Simulation summary

| compound | symmetry | system | functional | remark | result |
|---|---|---|---|---|---|
| rock-salt YSb | Fm-3m | - | r2SCAN+rVV10 | - | mean Bader basin volume (Y) 16.8 Å³; mean Bader basin volume (Sb) 42.3 Å³ |
| Eu$_2$B$_5$O$_9$(OH)·H$_2$O | P1, triclinic | - | r2SCAN shifted to the HSE06 gap | - | onset of direct absorption at 1 per μm 3.90 eV; computed onset above band gap 0.81 eV; onset of direct absorption at 10 per μm 4.31 eV; direct absorption at 589 nm 0.00 per μm; efficiency of an ideal solar cell 0.5 μm thick by direct absorption 1.0 % |
| thallium cerium neptunium selenide (Tl$_2$CeNp$_2$Se$_6$) | C2/m, monoclinic | - | r2SCAN+rVV10 | - | energy above hull 43 meV/atom; cohesive energy 4.67 eV/atom; density 7.01 g/cm³; formation energy with spin-orbit coupling -1.429 eV/atom |
| MoSi2-type Al$_2$Os | - | - | r²SCAN | - | electron density of states mass 1.7 m_e; effective density of conduction states at 300 K 5.6e+19 per cm³; distance to the next conduction band 2.05 eV; hole mass 0.24 m_e; hole density of states mass 0.68 m_e; effective density of valence states at 300 K 1.4e+19 per cm³ |
| CaMgZn | Cmcm | - | r²SCAN | - | field gradient Vzz (Ca) 1.08 ×10²¹ V/m²; field gradient's asymmetry (Ca) 0.51; quadrupole coupling size (Ca) 1.07 MHz; highest NQR line (Ca) 0.222 MHz; field gradient Vzz (Mg) 1.18 ×10²¹ V/m²; field gradient's asymmetry (Mg) 0.11 |
| Th2CF2 | P-3m1 | - | r²SCAN | - | nearest neighbours (Th–F) 2.56 Å; nearest neighbours (Th–C) 2.60 Å |
| Pu$_2$H$_2$Br$_3$Cl | P3m1, trigonal | - | r2SCAN+rVV10 | - | energy above hull 0.0 meV/atom; cohesive energy 3.86 eV/atom; density 6.98 g/cm³; formation energy with spin-orbit coupling -1.615 eV/atom |
| intermetallic Ni$_3$Co$_4$Al | P4/mmm, tetragonal | - | MACE-MPA-0 (machine-learned potential) | without LO-TO splitting | top optical phonon 313 cm⁻¹ |
| magnesium mercury tin telluride (Mg$_{11}$Hg$_4$SnTe$_{16}$) | P$\bar{4}$m2, tetragonal | - | HSEsol | - | computed band gap with spin-orbit coupling 0.48 eV; density 4.94 g/cm³; energy above competing phases 43 meV/atom |
| NaHgAlCl4 | P21/m | - | r2SCAN+rVV10 shifted to the HSE06 gap | - | refractive index at long wavelengths 1.74; electronic permittivity 3.04; refractive index at 589 nm 1.79; birefringence at long wavelengths 0.027; birefringence at 589 nm 0.040; Abbe number 23 |
| yttrium cyanamide (Y$_2$(CN$_2$)$_3$) | C2/m, monoclinic | (100) surface, top layer N, then C, from the bulk band edges | r²SCAN | - | surface ionization energy 5.81 eV |
| manganese aluminum titanium oxide (MnAl$_2$TiO$_6$) | R3, rhombohedral | -1% (0001) biaxial strain | r2SCAN+rVV10 | not the ground state | largest spin moment on one atom 4.181 μB; energy relative to the unstrained cell 3.015 meV/atom; mean in-plane stress, positive in tension -5.177 GPa |
| niobium vanadium telluride (NbVTe$_4$) | P2/m, monoclinic | - | r2SCAN+rVV10 | - | shear modulus 19.0 GPa; Young's modulus 47.4 GPa; Poisson ratio 0.25; density 6.62 g/cm³; hydrostatic bulk modulus 29.0 GPa; universal anisotropy index 1.9 |
| scandium nickel germanide (Sc$_2$Ni$_3$Ge) | R$\bar{3}$m, rhombohedral | - | r²SCAN | - | nearest neighbours (Ni–Ge) 2.43 Å; nearest neighbours (Sc–Ni) 2.86 Å |
| In$_2$CO | R$\bar{3}$m, rhombohedral | - | DFT-LDA | without LO-TO splitting | top optical phonon 542 cm⁻¹ |
| Y6RuSn2 | P-62m | - | r²SCAN | - | states at the Fermi level 0.47 per eV per atom |
| GdOCl | P4/nmm | - | r²SCAN | - | Neel temperature 7.0 K; mean field temperature 13 K; Curie Weiss temperature -21 K; magnon bandwidth 0.99 meV; fastest magnon speed 0.27 km/s |
| chalcopyrite copper aluminum selenide | - | uniaxial strain ε = +0.75% along [110] | LC-ωPBE | - | lowest optical phonon at the zone centre (negative if imaginary) 67.72 cm⁻¹ |
| intermetallic MgPd$_3$Cu$_2$ | P$\bar{3}$m1, trigonal | - | rSCAN | - | density of states within about 0.2 eV of the Fermi level 0.202 states/eV per atom |
| elemental silicon-I | - | C interstitial next to substitutional Al | HSE | Al_Si–C_i can rearrange into a lower defect | binding energy (positive if they attract) (Al_Si(-1) + C_i(+1) → Al_Si–C_i(0)) 1.00 eV; binding energy (positive if they attract) (Al_Si(-1) + C_i(0) → Al_Si–C_i(-1)) 0.53 eV |
| Hg$_3$AsS$_4$Cl | P6$_3$mc, hexagonal | temperature: 300 K | r2SCAN+rVV10 | - | frequency below which heat is carried in 100 nm grains (50%) 28 cm-1; frequency below which heat is carried in 100 nm grains (90%) 96 cm-1 |
| MnSbS$_2$Br | C2/m, monoclinic | temperature: 300 K | r2SCAN+rVV10 | - | median speed (heat carriers along the best direction) 1.6 km/s; median lifetime (heat carriers along the best direction) 4.8 ps |
| PS3F | Pc | +1.2% biaxial strain in the (100) plane | PBEsol+D3 | - | computed smallest direct gap 2.252 eV |
| Ag2Zr(SeO3)2F2 | Cmce | O on F's site, site 8f at 0 0.09 0.12, in equilibrium with the phases into which the crystal would decompose | r2SCAN with HSE06 band edges | further charges may be stable | formation energy with Fermi level in mid gap 0.63 eV |